DFT results

Formula	Space group	Case	Method	Directionally averaged lattice contribution to the thermal conductivity at 300 K (DFT, r2SCAN) [W/mK]	Lowest principal lattice thermal conductivity at 300 K from the phonon Boltzmann equation with r2SCAN force constants [W/mK]	Ratio of κ_L in the most conductive direction to that in the least conductive at 300 K (Boltzmann transport, r²SCAN)	Mean ratio of phonon line width to phonon frequency at 300 K (DFT-BTE, r2SCAN) [%]	off-diagonal share of the lattice thermal conductivity at 300 K from r2SCAN Boltzmann transport [%]
MgAl4SiP6	#21	temperature: 300	Boltzmann equation in r2SCAN	49.3	43.07	1.22	0.35	0.62